First-principles data

[r²SCAN0] Li2WO3(TeO3) (P2_1/c): unit cell volume = 480.0 Å³, number of formula units Z = 4
[HSE12] Co2Si2Ge (P-3m1): unit cell volume = 59.62 Å³, number of atoms in the cell = 5, volume per atom = 11.92 Å³
[r2SCAN] Sr3Cu2O4 (Cmcm): volume of the unit cell (72 atoms) = 1081 Å³
[r²SCAN+U] K2TlFeF6 (P2_1/c): unit-cell volume = 346.0 Å³, number of atoms in the cell = 20
[PET-MAD-S 1.6 (machine-learned potential)] ZnGa2Po3Te (Cm): cell volume V (Z = 2) = 453.4 Å³
[LDA] AlGa2PAs2 (C2/m): unit cell volume = 209.9 Å³, number of formula units Z = 2
[PBEsol] MnPdPt2O6 (Cmmm) (remark: not the ground state): unit-cell volume (20 atoms) = 223.8 Å³, volume per atom = 11.19 Å³
[PET-OMAD-S (machine-learned potential)] AuAg (P-6m2): unit-cell volume (Z = 1) = 33.53 Å³
[SevenNet-l3i5 (machine-learned potential)] CaMgYTaO6 (F-43m): unit cell volume = 493.5 Å³, number of atoms in the cell = 40, volume per atom = 12.34 Å³
[r²SCAN+U] Ni2InAlO5 (C2/m): cell volume (Z = 16) = 1505 Å³, volume per atom = 10.45 Å³
[r²SCAN+rVV10] NaAsS2 (P2_1/c): cell volume V (16 atoms) = 363.5 Å³
[MS2] MgZn3S4 (P-43m): unit cell volume = 162.7 Å³, number of atoms in the cell = 8
[PBE] tetragonal BaNi2As2 (I4/mmm): unit cell volume (10 atoms) = 205.2 Å³
[HSE06] LiS (I4/mmm): volume of the unit cell = 165.6 Å³, number of atoms in the cell = 8
[r²SCAN+rVV10] K2Ag2GeSe4 (Fddd): unit cell volume = 1956 Å³, number of atoms in the cell = 72, volume per atom = 27.17 Å³
[r²SCAN-L] WC (P4/nmm): unit-cell volume = 42.28 Å³, number of formula units Z = 2
[r2SCAN] MgP2 (Pna21): cell volume V (12 atoms) = 276.4 Å³
[PET-OMAD-S (machine-learned potential)] Li3Hf2ZrSe6 (P-31m): volume of the conventional unit cell (12 atoms) = 230.3 Å³
[r²SCAN+U] K2CrF4 (I4/mmm): unit cell volume = 222.5 Å³, number of formula units Z = 2
[PBEsol] SnSi2O6 (C222): unit-cell volume (18 atoms) = 292.7 Å³
[r2SCAN] CuHf (Pm-3m): conventional cell volume (Z = 1) = 33.14 Å³, volume per atom = 16.57 Å³
[PBEsol] ZrTaTi2Si4 (Cmmm): volume of the unit cell (16 atoms) = 246.0 Å³
[rev-vdW-DF2] LiBaSrPt3 (R3m): unit-cell volume (hexagonal axes) = 369.0 Å³, number of formula units Z = 3
[HSE06] Cs2BaCd2S4 (C2/m): unit-cell volume = 589.9 Å³, number of atoms in the cell = 18
[HSE06] In2GeO (R-3m): cell volume (hexagonal axes) = 463.5 Å³, number of atoms in the cell = 24
[r2SCAN] HgBeTe2 (I-42d): cell volume V = 450.6 Å³, number of formula units Z = 4
[MACE-MPA-0+D3(BJ) (machine-learned potential)] In4PN3 (P-43m): cell volume V (8 atoms) = 140.7 Å³
[r²SCAN+D3(BJ)] Zr2SSe2Te (P3m1): volume of the unit cell (6 atoms) = 156.6 Å³
[r2SCAN] Sr3Al2Sn4 (C2/m): unit cell volume (18 atoms) = 535.0 Å³, volume per atom = 29.72 Å³
[HSE06] MgHfNi4 (F-43m): volume of the unit cell = 312.3 Å³, number of atoms in the cell = 24
[r²SCAN+rVV10] Bi2TeS2 (Pnma): cell volume V (20 atoms) = 598.4 Å³, volume per atom = 29.92 Å³
[PBEsol] SrO4 (C2/c): cell volume V = 242.5 Å³, number of atoms in the cell = 20, volume per atom = 12.12 Å³